Simulation summary

1. Au2RuO2F4 (space group C2/m): r2SCAN (remark: doubtful: it relaxed to a cell whose proportions differ from the given one's by over 8%) volume of the conventional unit cell (Z = 2) 303.1 Å³, volume per atom 16.84 Å³
2. FeSi (space group Fm-3m): LDA (remark: not the ground state; doubtful) cell volume 95.72 Å³, number of formula units Z 4, volume per atom 11.96 Å³
3. BaTa2O11As2 (space group R-3m): r2SCAN unit-cell volume (hexagonal axes, Z = 3) 746.4 Å³
4. Bi3Te2Se (space group P3m1): PBE+D3(BJ) volume of the conventional unit cell (12 atoms) 382.5 Å³, volume per atom 31.88 Å³
5. Zn2AuCa2 (space group Immm): PET-OMat-S (machine-learned potential) cell volume V (10 atoms) 230.8 Å³
6. ilmenite NiTiO3 (space group R-3): PET-OMat-S (machine-learned potential) (remark: not the ground state) conventional cell volume (hexagonal axes) 311.2 Å³, number of formula units Z 6
7. ilmenite-type TiCoO3: PET-OMATPES (a learned potential that was trained on r2SCAN), at its own relaxed structure and not DFT's unit cell volume (hexagonal axes, 30 atoms) 305.1 Å³, volume per atom 10.17 Å³
8. Nb6Mo3Ru (space group P21/m): r2SCAN unit cell volume 334.6 Å³, number of atoms in the cell 20, volume per atom 16.73 Å³
9. ScVGe2O7 (space group Cmme): PBE+U cell volume V 478.7 Å³, number of atoms in the cell 44
10. Cd2HfGeO6 (space group R3): MACE-MPA-0+D3(BJ) (machine-learned potential) volume of the unit cell (hexagonal axes, Z = 3) 348.5 Å³, volume per atom 11.62 Å³
11. ScLaOS2 (space group P4/nmm): MACE-MPA-0 (machine-learned potential) unit cell volume (Z = 2) 205.5 Å³
12. matlockite-type BaFCl (space group P4/nmm): PBE unit cell volume (Z = 2) 145.1 Å³
13. InTlRb2F6 (space group Fm-3m): r2SCAN unit cell volume (Z = 4) 816.4 Å³
14. Bi3SbS6 (space group Pmc21): r2SCAN+rVV10 volume of the conventional unit cell (20 atoms) 500.6 Å³, volume per atom 25.03 Å³
15. TaKF6 (space group P42/mcm): r2SCAN cell volume V (16 atoms) 268.2 Å³
16. Y2AsBr2 (space group P63/mmc): vdW-DF3-opt2 conventional cell volume 278.9 Å³, number of formula units Z 2
17. Rb2Au6SnGe (space group R3m): r2SCAN cell volume (hexagonal axes) 788.8 Å³, number of atoms in the cell 30
18. Al2In6N3As5 (space group R3m): PET-OMat-S (machine-learned potential) unit cell volume (hexagonal axes) 1082 Å³, number of formula units Z 3
19. NiB (space group C2/m): LDA cell volume 67.15 Å³, number of atoms in the cell 8
20. Pt2PuGeH (space group Cmcm): r2SCAN cell volume V 318.8 Å³, number of atoms in the cell 20
21. CoNi3O6 (space group Ia-3): r2SCAN unit-cell volume (80 atoms) 728.8 Å³
22. RuKO3 (space group P21/m): LDA (remark: doubtful) unit-cell volume 133.5 Å³, number of atoms in the cell 10
23. L12 CuPd3: PET-OMat-S (machine-learned potential) cell volume V 58.02 Å³, number of atoms in the cell 4
24. CrAl2 (space group P6/mmm): r2SCAN volume of the conventional unit cell 40.61 Å³, number of formula units Z 1